DFT results

At the r2SCAN+rVV10 level, Y8Si3Te3S (R-3m) shows a D(E$_F$) with spin-orbit interaction of 0.38 per eV per atom.

According to r²SCAN, GePt$_8$Sr$_2$ (No. 38) has a D(E$_F$) with spin-orbit interaction of 0.50 per eV per atom.

According to r²SCAN, Au$_2$EuIn$_4$ (No. 62) has a D(E$_F$) with spin-orbit interaction of 0.42 per eV per atom.

According to r²SCAN, HfIr2Pt (P4/mmm) has a D(E$_F$) with spin-orbit interaction of 0.40 per eV per atom and a cohesive energy with SOC of 6.92 eV per atom.

According to r²SCAN, Sn$_3$Y$_2$ (No. 83) has a D(E$_F$) with spin-orbit interaction of 0.39 per eV per atom.

At the r²SCAN level, MgPd$_{15}$Sb$_4$ (No. 123) shows a D(E$_F$) with spin-orbit interaction of 0.41 per eV per atom.

According to r²SCAN, AuCa$_2$Zn$_2$ (No. 12) has a D(E$_F$) with spin-orbit interaction of 0.53 per eV per atom.

At the r²SCAN level, Ba$_2$IrLaO$_6$ (No. 148) shows a D(E$_F$) with spin-orbit interaction of 0.19 per eV per atom.